Simulation summary

Within r²SCAN+rVV10, cubic Ra(110) deposited on cubic AgI(110) (remark: this method failed a lab check: work of separation) is found to have a work of separation of 1.17 J m-2.
SnMoO4 (space group I41md) was studied in r2SCAN, where its unscreened plasma frequency equals 1.02 eV, its √⟨v_F²⟩ equals 1.96 ×10⁵ m/s, its product of electrical resistivity ρ and carrier mean free path λ equals 99.3 ×10⁻¹⁶ Ω m², its lowest Drude plasma frequency equals 0.66 eV, its max. plasma freq. equals 1.16 eV and its product of bulk resistivity and mean free path (ρ0λ) along the optimal axis equals 78.8 ×10⁻¹⁶ Ω m².
Within r²SCAN+rVV10, Sn4SbTe2Se (space group P2/m) is found to have a number of electrons in occupied 5s states per Sn atom of 1.8, an occupied Sn 5s band center relative to the Fermi level of -6.34 eV, a number of electrons in occupied 5p states per Sn atom of 2.0, a number of electrons in occupied 5s states per Sb atom of 1.6, an occupied Sb 5s band center relative to the Fermi level of -9.26 eV and a number of electrons in occupied 5p states per Sb atom of 3.5.
ScIn2AlO6 (scandium indium aluminum oxide) (space group R3) (at T = 600 K) was studied in r2SCAN, where its median MFP of heat-carrying phonons equals 40 nm, its median group speed of heat-conducting phonon modes equals 3.7 km s⁻¹ and its median heat-carrier lifetime equals 9.0 ps.
Within r²SCAN+SOC, BiCrHfO6 (bismuth chromium hafnium oxide) (space group P42nm) is found to have a Cr orbital magnetic moment (spin quantization axis along c) of -0.031 μB and a m_orb(Cr) for M ∥ a of -0.035 μB.
Within PBEsol, the (110) surface plane of Ir2Co3 intermetallic (space group I4/mmm) (3.7 Å slab) is found to have a computed electronic band gap of 0.00 eV.
Ba3Ag4Ge2 (barium silver germanide) (space group C2/m) was studied in r2SCAN, where its reflectance at 450 nm equals 32 %, its reflectance at 550 nm equals 55 %, its reflectance at 633 nm equals 60 % and its reflectance at 650 nm equals 60 %.
Co4Fe3Ni intermetallic (space group P-4m2) was studied in r2SCAN, where its net spin moment equals 2.03 μB/atom.
The V(O) defect in K4Na2Si6O15 (space group C2/c) (Wyckoff site 8f, x = 0.14, y = 0.11, z = 0.62) was studied in r²SCAN with HSE06 band edges (remark: further charges may be stable), where its (0/2+) charge transition level above the VBM equals 3.05 eV and its (0/2+) charge transition level below the CBM equals 2.94 eV.
Si on Se's site in Ba2SiSe4 (space group P21/m) (site 2e at 0.59 0.25 0.36) was studied in r²SCAN+rVV10 with HSE06 band edges, where its (+/2+) charge transition level above the VBM equals 0.50 eV, its (+/2+) charge transition level below the CBM equals 2.75 eV, its (0/+) charge transition level above the VBM equals 1.34 eV, its (0/+) charge transition level below the CBM equals 1.91 eV, its (-/0) charge transition level above the VBM equals 1.85 eV and its (-/0) charge transition level below the CBM equals 1.40 eV.
Within r²SCAN+rVV10, the (0001) surface of C (space group R-3m) (ending in C over C) is found to have a work of cleavage of 21.4 meV/Å² and a direction-averaged surface stress (tensile positive) of 0.0 N/m.
Within r²SCAN+rVV10, Pd5SbSe2 (space group I4/mmm) is found to have a stiffness coefficient c11 of 96.7 GPa, a stiffness coefficient c12 of 14.7 GPa, a stiffness coefficient c13 of 41.9 GPa, a stiffness coefficient c33 of 51.6 GPa and a stiffness coefficient c44 of 24.6 GPa.
CsZn4Sb3O12 (space group R3) was studied in r2SCAN, where its r2SCAN-calculated gap in the absence of spin-orbit effects equals 2.35 eV.
Within r²SCAN+SOC, CaCl2·4H2O (space group P-1) is found to have a band gap Eg including spin-orbit coupling (r2SCAN) of 5.94 eV.
Within r²SCAN+U, Zn2Mo3O8 (zinc molybdenum oxide) (space group P63mc) is found to have a vib. free energy (50 K) of 72 meV per atom, a vib. free energy (100 K) of 71 meV per atom, a vib. free energy (200 K) of 64 meV per atom, a vib. free energy (298 K) of 50 meV per atom, a vib. free energy (600 K) of -28 meV per atom and a vib. free energy (1000 K) of -186 meV per atom.
CmFeC2 (space group Amm2) was studied in r2SCAN, where its Cm-site μ_spin magnitude (incl. SO coupling) equals 6.41 μB and its Fe-projected spin moment magnitude from a calculation with spin-orbit coupling equals 1.84 μB.